DFT results

DFT (PBEsol) run on Ga3AlP3As in R3m, rhombohedral finished: lowest optical phonon at the zone centre (negative if imaginary) = 61.68 cm⁻¹, mean lattice thermal conductivity at 300 K = 46.45 W/(m K), lattice thermal conductivity across the c axis at 300 K = 50.29 W/(m K), lattice thermal conductivity along the c axis at 300 K = 38.76 W/(m K), mean lattice thermal conductivity at 300 K with a single isotope of each element = 48.16 W/(m K)
hybrid DFT (HSE06) run on α-BeO, nearest-neighbor H_i–H_i pair finished: net spin moment (charge +2) = 0 μB, net spin moment (charge 0) = 0 μB, net spin moment (charge -2) = 0 μB